First-principles data

AgZr4S8 (F-43m)
functional: r2SCAN
interband ε2 (0.5 eV): 5.8
interband ε2 (0.75 eV): 1.6
interband ε2 (1 eV): 1.3
interband ε2 (1.25 eV): 1.6
interband ε2 (1.5 eV): 0.32
interband ε2 (2 eV): 1.8

Fe4CoGe2 (R-3m)
functional: r2SCAN
bulk modulus: 141 GPa

NaFeTiS3 (#11)
functional: r2SCAN
volume: 19.0 Å³/atom

zinc telluride (#216), Zn self-interstitial
functional: HSE06
zero phonon line (electron capture at charge +2): 1.18 eV
relaxation energy (electron capture at charge +2): 0.33 eV
emission peak if radiative (electron capture at charge +2): 0.85 eV
emission width at 300 K (electron capture at charge +2): 0.31 eV

Ag2BiO3 (#52)
functional: r2SCAN
field gradient Vzz (Bi): 6.21 ×10²¹ V/m²
field gradient's asymmetry (Bi): 0.90
quadrupole coupling size (Bi): 63.4 MHz
highest NQR line (Bi): 9.83 MHz

NaLi3Si6 (Pnma)
functional: r2SCAN
energy above hull: 0.0 meV/atom
cohesive energy: 3.53 eV/atom
density: 2.02 g/cm³

Sc3Pd2In (P4/mmm)
functional: r2SCAN
states at the Fermi level per eV per atom of its element (Sc 3d): 0.73
states at the Fermi level per eV per atom of its element (Pd 4d): 0.19
states at the Fermi level per eV per atom of its element (In 5s): 0.030
states at the Fermi level per eV per atom of its element (In 5p): 0.31

C22H16N2 (P-1)
functional: r2SCAN+rVV10
mean Bader basin volume (C): 11.9 Å³
mean Bader basin volume (H): 6.1 Å³
mean Bader basin volume (N): 15.6 Å³

SrAgSi (#119)
functional: r2SCAN
daylight through a 10 nm film: 38 %
width of hyperbolic range: 0.00 eV
mean interband ε2 from 800 to 2500 nm: 29

BaPbSnO4 (#36)
functional: r2SCAN
volume: 16.2 Å³/atom

SrAu2GeSe4 (#23), electron carriers
functional: r2SCAN + SOC
remark: The undoped crystal's own electrons and holes change the coefficient by 10 μV/K or more up to 10¹⁸ per cm³ at 900 K, and the second set's often at heavier doping and lower temperature too. Those values hang on the gap, and on giving electrons and holes the same relaxation time. r2SCAN usually makes a gap too narrow. HSE06 gives these bands a gap of 1.11 eV
highest power factor over relaxation time (with a coefficient of at least 100 microvolt per K, 300 K): 4.3 ×10¹⁰ W/(m K² s)
highest power factor over relaxation time (with a coefficient of at least 100 microvolt per K, 600 K): 15 ×10¹⁰ W/(m K² s)

USb2O6 (#12), calculated at 300 K
functional: r2SCAN+rVV10
lattice thermal conductivity: 5.2 W/(m K)
isotopically pure lattice thermal conductivity: 5.2 W/(m K)
lattice thermal conductivity in 100 nm grains: 3.8 W/(m K)
lattice thermal diffusivity: 2.3 mm²/s
isochoric heat capacity: 2.24 MJ/(m³ K)
heat capacity weighted anharmonic linewidth percent of frequency: 2.8

FeAl6 (Cmcm), Ni substituting for Al (site 3 of 3), 1 in 24
functional: PBEsol
density of states within about 0.4 eV of the Fermi level: 0.328 states/eV per atom

Pd2AuZn (#225)
functional: r2SCAN
states at Fermi level with spin-orbit coupling: 0.25 per eV per atom

Pd7Ga2Sn (I4/mmm)
functional: r2SCAN
electrons per atom (filled shells, Sn 5s): 1.4
band centre from the Fermi level (filled shells, Sn 5s): -7.88 eV
electrons per atom (filled shells, Sn 5p): 2.4
band centre from the Fermi level (filled shells, Sn 5p): -4.20 eV

Cd3SeS2 (#43)
functional: HSE06
calculated least direct gap: 1.89 eV
calculated band gap with spin-orbit coupling: 1.84 eV

Pd12CuSn3 (#123)
functional: r2SCAN
colour CIELAB (L*): 83
colour CIELAB (a*): 0.00
colour CIELAB (b*): 2
colour CIELAB (C*): 2

Co3Ni8 (C2/m)
functional: r2SCAN
elastic constant (C46): -11.5 GPa

PdB (#2)
functional: r2SCAN
formation energy: -0.10 eV/atom

CoAuS2 (#194), electron carriers
functional: r2SCAN + SOC
remark: The undoped crystal's own electrons and holes change the coefficient by 10 μV/K or more up to 10¹⁹ per cm³ at 600 K and up to 10²⁰ at 900 K, and the second set's often at heavier doping and lower temperature too. Those values hang on the gap, and on giving electrons and holes the same relaxation time. r2SCAN usually makes a gap too narrow. HSE06 gives these bands a gap of 1.17 eV
Seebeck coefficient at 600 K (doping 1e+18 per cm³): -313 μV/K
Seebeck coefficient at 600 K (doping 1e+19 per cm³): -473 μV/K
Seebeck coefficient at 600 K (doping 1e+20 per cm³): -308 μV/K
Seebeck coefficient at 600 K (doping 1e+21 per cm³): -142 μV/K

HP2-silicon disulfide, S on the Si site, at (0.2, 0.13, 0.66) on a 4e lattice site
functional: HSE06
transition level above valence band (+2/+1): 1.11 eV
transition level below conduction band (+2/+1): 2.75 eV
transition level above valence band (+1/0): 1.26 eV
transition level below conduction band (+1/0): 2.60 eV
transition level above valence band (0/-1): 2.36 eV
transition level below conduction band (0/-1): 1.50 eV

Fm-3m TiN(100) on Pm-3m BaSnO3(100)
functional: r2SCAN+rVV10
shortest distance across: 2.15 Å
interface dipole: -0.377 eV

Bi4Si3O12 (I-43d)
functional: r2SCAN
electron self-trapping energy: 0.84 eV
depth of the self-trapped electron's level: 2.70 eV
depth of the level of an electron self-trapped on Bi: 2.70 eV

Cd2Hg2S3Se (#25)
functional: PET-MAD-S 1.6 (machine-learned potential)
lowest optical phonon at the zone centre (negative if imaginary): 20.67 cm⁻¹
mean lattice thermal conductivity at 300 K: 0.763 W/(m K)
mean lattice thermal conductivity at 300 K with a single isotope of each element: 0.768 W/(m K)

tetragonal CsAuI3 perovskite (I4/mmm)
functional: HSE06 + SOC
undoped Seebeck coefficient (a, 600 K): -38 μV/K
undoped Seebeck coefficient (a, 900 K): -34 μV/K
undoped Seebeck coefficient (c, 600 K): 754 μV/K
undoped Seebeck coefficient (c, 900 K): 541 μV/K

SrPtAl (P4/nmm)
functional: r2SCAN
mean Bader basin volume (Sr): 21.3 Å³
mean Bader basin volume (Pt): 41.2 Å³
mean Bader basin volume (Al): 7.9 Å³

amorphous Si77Y23 oxide
functional: r2SCAN+rVV10
remark: a learned potential made the glass
mean Born charge (O): -1.75 e
mean Born charge (Si): 3.23 e
mean Born charge (Y): 3.52 e

Y2Ir2Si2C (#12)
functional: r2SCAN
colour CIELAB (L*): 69
colour CIELAB (a*): 1
colour CIELAB (b*): -2
colour CIELAB (C*): 3

MnNiPtGa (#216)
functional: r2SCAN
log moment slope with log volume: 0.53
hydrostatic bulk modulus: 174 GPa

Ga4AlP4As (#119), neutral Ga self-interstitial, 50-atom supercell
functional: r2SCAN
largest shift of a host atom: 0.195 Å

Y2O2(O2) (#12), calculated at 300 K
functional: r2SCAN
cubic forces at classical thermal displacements percent of harmonic: 18
four phonon percent of heat carrying phonons scattering: 4
tunnelling percent of conductivity: 1

AgZnAlF6 (#163), In substituting for Zn
functional: r2SCAN with HSE06 band edges
remark: further charges may be stable
emission width at 300 K (hole capture at charge -1): 0.70 eV